First-principles data

monoclinic Cu2SiS3 [Cc, No. 9] by DFT-r2SCAN (remark: signs depend on the cell's orientation) => ionic contribution to the electro-optic coefficient r33 -0.03 pm/V, ionic contribution to the electro-optic coefficient r11 -0.10 pm/V, ionic contribution to the electro-optic coefficient r31 -1.60 pm/V, ionic contribution to the electro-optic coefficient r42 0.64 pm/V, ionic contribution to the electro-optic coefficient r23 0.03 pm/V, ionic contribution to the electro-optic coefficient r51 0.68 pm/V
AgZnGaS3 (silver zinc gallium sulfide) [Cm, No. 8] by DFT-r2SCAN (remark: signs depend on the cell's orientation) => ionic contribution to the electro-optic coefficient r11 1.35 pm/V, ionic contribution to the electro-optic coefficient r33 -0.28 pm/V, ionic contribution to the electro-optic coefficient r31 -0.60 pm/V, ionic contribution to the electro-optic coefficient r53 -0.50 pm/V, ionic contribution to the electro-optic coefficient r51 -0.41 pm/V, ionic contribution to the electro-optic coefficient r13 -0.22 pm/V
luzonite-type In0.25Ga0.75N by DFT-r2SCAN (remark: signs depend on the cell's orientation) => ionic contribution to the electro-optic coefficient r41 0.97 pm/V
BaBr2F8 [I-4, No. 82] by DFT-r2SCAN (remark: signs depend on the cell's orientation) => ionic contribution to the electro-optic coefficient r51 1.49 pm/V, ionic contribution to the electro-optic coefficient r41 1.38 pm/V, ionic contribution to the electro-optic coefficient r63 1.23 pm/V, ionic contribution to the electro-optic coefficient r13 0.43 pm/V
Zn4Te3Se [P-43m] by r2SCAN and r2SCAN+rVV10 (remark: signs depend on the cell's orientation) => ionic contribution to the electro-optic coefficient r41 0.11 pm/V
Zr2TiSnO8 (zirconium titanium tin oxide) [P2, No. 3] by DFT-r2SCAN (remark: signs depend on the cell's orientation) => ionic contribution to the electro-optic coefficient r22 -5.47 pm/V, ionic contribution to the electro-optic coefficient r43 -2.68 pm/V, ionic contribution to the electro-optic coefficient r32 -2.11 pm/V, ionic contribution to the electro-optic coefficient r61 -2.09 pm/V, ionic contribution to the electro-optic coefficient r12 -1.71 pm/V, ionic contribution to the electro-optic coefficient r41 -0.52 pm/V
Ag2HgSiSe2S2 [C2, No. 5] by DFT-r2SCAN (remark: signs depend on the cell's orientation) => ionic contribution to the electro-optic coefficient r43 7.81 pm/V, ionic contribution to the electro-optic coefficient r32 7.60 pm/V, ionic contribution to the electro-optic coefficient r22 3.15 pm/V, ionic contribution to the electro-optic coefficient r52 2.43 pm/V, ionic contribution to the electro-optic coefficient r41 1.65 pm/V, ionic contribution to the electro-optic coefficient r63 1.48 pm/V
La2MoO6 (lanthanum molybdenum oxide) [I-42m, No. 121] by DFT-r2SCAN (remark: signs depend on the cell's orientation) => ionic contribution to the electro-optic coefficient r41 2.09 pm/V, ionic contribution to the electro-optic coefficient r63 2.00 pm/V
SrMg2Al2N4 [Cm] by DFT-r2SCAN (remark: signs depend on the cell's orientation) => ionic contribution to the electro-optic coefficient r62 1.07 pm/V, ionic contribution to the electro-optic coefficient r21 0.29 pm/V, ionic contribution to the electro-optic coefficient r11 -0.61 pm/V, ionic contribution to the electro-optic coefficient r31 -0.44 pm/V, ionic contribution to the electro-optic coefficient r53 -0.21 pm/V, ionic contribution to the electro-optic coefficient r51 0.36 pm/V
defect chalcopyrite CdGa2S4 [I-4] by DFT-r2SCAN (remark: signs depend on the cell's orientation) => ionic contribution to the electro-optic coefficient r41 -0.86 pm/V, ionic contribution to the electro-optic coefficient r63 -0.46 pm/V, ionic contribution to the electro-optic coefficient r13 0.09 pm/V, ionic contribution to the electro-optic coefficient r51 0.04 pm/V
NaSnN (sodium tin nitride) [P63mc, No. 186] by r2SCAN and r2SCAN+rVV10 (remark: signs depend on the cell's orientation) => ionic contribution to the electro-optic coefficient r51 -0.16 pm/V, ionic contribution to the electro-optic coefficient r33 1.08 pm/V, ionic contribution to the electro-optic coefficient r13 -0.61 pm/V